First-principles data

With r²SCAN+rVV10, we obtain for CuGa₄AlTe₈ in P4̄2m a B/G of 1.71, a speed of sound (longitudinal) of 3.54 km s⁻¹, a sound velocity vT (shear mode) of 2.03 km s⁻¹, an average speed of sound of 2.26 km s⁻¹, a Debye temperature TD of 217 K and a κ_min of 0.44 W/m·K.
With r²SCAN+rVV10, we obtain for Tl₂Sn₂S₃ in C2/c a B/G of 2.18, a speed of sound (longitudinal) of 2.46 km s⁻¹, a sound velocity vT (shear mode) of 1.31 km s⁻¹, an average speed of sound of 1.46 km s⁻¹, a Debye temperature TD of 145 K and a κ_min of 0.31 W/m·K.
Calculations on TaN in I41md with r²SCAN yield a B/G of 1.33, a speed of sound (longitudinal) of 6.92 km s⁻¹, a sound velocity vT (shear mode) of 4.24 km s⁻¹, an average speed of sound of 4.68 km s⁻¹, a Debye temperature TD of 631 K and a κ_min of 1.8 W/m·K.
With r²SCAN, we obtain for aluminum arsenide in P4₂/mnm a B/G of 2.31, a speed of sound (longitudinal) of 5.53 km s⁻¹, a sound velocity vT (shear mode) of 2.90 km s⁻¹, an average speed of sound of 3.24 km s⁻¹, a Debye temperature TD of 335 K and a κ_min of 0.76 W/m·K. As measured, AlAs (F-43m) has a longitudinal speed of sound of 5.7 km/s (approximate, derived from GaAs/AlAs superlattice line frequencies with elastic model, along growth axis, Raman folded acoustic phonons). As measured, AlAs (cubic, F-43m) has a Debye temperature of 417 K (300 K).
With r²SCAN, we obtain for Mn₁₂N₅ in P3̄1m (remark: metallic, and in good metals electrons carry most of the heat) a B/G of 1.22, a speed of sound (longitudinal) of 5.70 km s⁻¹, a sound velocity vT (shear mode) of 3.57 km s⁻¹, an average speed of sound of 3.93 km s⁻¹, a Debye temperature TD of 518 K and a κ_min of 1.4 W/m·K.
With r²SCAN, we obtain for Nb₈Ni in I4/mmm (remark: metallic, and in good metals electrons carry most of the heat) a B/G of 4.12, a speed of sound (longitudinal) of 5.27 km s⁻¹, a sound velocity vT (shear mode) of 2.26 km s⁻¹, an average speed of sound of 2.55 km s⁻¹, a Debye temperature TD of 294 K and a κ_min of 0.82 W/m·K.
With r²SCAN, we obtain for Ca2LaPt2 in P21/m (remark: metallic, and in good metals electrons carry most of the heat) a B/G of 2.59, a speed of sound (longitudinal) of 3.34 km s⁻¹, a sound velocity vT (shear mode) of 1.69 km s⁻¹, an average speed of sound of 1.89 km s⁻¹, a Debye temperature TD of 186 K and a κ_min of 0.41 W/m·K.
With r²SCAN, we obtain for Fe₂NiPd in P4/mmm (remark: metallic, and in good metals electrons carry most of the heat) a B/G of 2.44, a speed of sound (longitudinal) of 5.55 km s⁻¹, a sound velocity vT (shear mode) of 2.86 km s⁻¹, an average speed of sound of 3.20 km s⁻¹, a Debye temperature TD of 411 K and a κ_min of 1.2 W/m·K.
With r²SCAN, we obtain for dysprosium(III) sulfide in Pnma a B/G of 1.86, a speed of sound (longitudinal) of 4.77 km s⁻¹, a sound velocity vT (shear mode) of 2.67 km s⁻¹, an average speed of sound of 2.97 km s⁻¹, a Debye temperature TD of 319 K and a κ_min of 0.73 W/m·K. When it is measured, the Debye temperature is 370 K (α).
Calculations on Ta2O3(TeO3)2 in P21/c with r²SCAN yield a B/G of 1.47, a speed of sound (longitudinal) of 3.95 km s⁻¹, a sound velocity vT (shear mode) of 2.36 km s⁻¹, an average speed of sound of 2.61 km s⁻¹, a Debye temperature TD of 316 K and a κ_min of 0.79 W/m·K.
Calculations on La₃Y₅O₁₂ in P1 with r²SCAN yield a B/G of 2.51, a speed of sound (longitudinal) of 6.17 km s⁻¹, a sound velocity vT (shear mode) of 3.14 km s⁻¹, an average speed of sound of 3.52 km s⁻¹, a Debye temperature TD of 415 K and a κ_min of 1.1 W/m·K.
Calculations on ScHfIr₆ in P4/mmm with r²SCAN (remark: metallic, and in good metals electrons carry most of the heat) yield a B/G of 1.92, a speed of sound (longitudinal) of 5.04 km s⁻¹, a sound velocity vT (shear mode) of 2.79 km s⁻¹, an average speed of sound of 3.11 km s⁻¹, a Debye temperature TD of 374 K and a κ_min of 0.96 W/m·K.